Simulation summary

Within DFT-r2SCAN, a (102)-oriented surface of ScAsS in Pnma is found to have a surface energy γ of 0.76 J/m².
The (010) surface of HgZn4S2Te3 in Cm (4.1 Å film) was studied in DFT-HSE06, where its surface energy γ equals 0.17 J/m².
A (011)-oriented surface of N$_{2}$H$_{8}$KSiF$_{7}$ in P2$_{1}$2$_{1}$2$_{1}$ was studied in DFT-r2SCAN (remark: perhaps lowered by a distortion), where its surface energy γ equals 0.27 J/m².
Within r²SCAN+rVV10, the (12-32) surface of Mg3MoO6 in R-3 is found to have a surface energy γ of 1.23 J/m².
The (100) surface of CaIn5O8 in F-43m was studied in DFT-r2SCAN, where its surface energy γ equals 0.72 J/m².
The (0001) surface of Bi2GaSe4 in R-3m was studied in optB88-vdW, where its surface energy γ equals 0.19 J/m².
Within DFT (LDA), a (0001)-oriented surface of alpha-gallium sesquioxide in R$\bar{3}$c (4.5 Å slab) is found to have a surface energy γ of 1.42 J/m².
Within HSEsol, the (10-11) surface of Ru2Pt3 in R-3m (9.4 Å film) (remark: doubtful: it includes the strain energy of another functional's geometry) is found to have a surface energy γ of 2.76 J/m².
Within DFT-r2SCAN, a (11$\bar{2}$0)-oriented surface of Pd$_{3}$Se$_{8}$ (palladium selenide) in R$\bar{3}$ is found to have a surface energy γ of 0.38 J/m².
Within DFT-r2SCAN, a ($\bar{1}$12)-oriented surface of ordered Sn$_{0.2}$Ge$_{0.8}$O$_{2}$ in P$\bar{1}$ is found to have a surface energy γ of 1.12 J/m².
The (112) surface of Ta2Ga in I4/mcm was studied in DFT-r2SCAN, where its surface energy γ equals 2.45 J/m².
Within r²SCAN+rVV10, a (311)-oriented surface of TiPdSrBaO$_{6}$ in F$\bar{4}$3m (remark: may be polar) is found to have a surface energy γ of 1.70 J/m².
A (0001)-oriented surface of Y$_{3}$LaSrGe$_{3}$O$_{13}$ in P6$_{3}$ was studied in DFT-r2SCAN (remark: may be polar), where its surface energy γ equals 1.65 J/m².
Within DFT-r2SCAN, a (100)-oriented surface of Bi$_{2}$W$_{2}$O$_{9}$ (bismuth tungsten oxide) in Pbcn (outermost layer half a plane of O, subsurface O and W) is found to have a surface energy γ of 0.92 J/m².
The (101) surface of Y5Sn3 in I4/mcm (5.4 Å film) was studied in DFT-HSE06 (remark: doubtful: it includes the strain energy of another functional's geometry), where its surface energy γ equals 0.97 J/m².
A (001)-oriented surface of intermetallic Pr$_{2}$MgIr$_{2}$ in Immm was studied in DFT-r2SCAN, where its surface energy γ equals 1.12 J/m².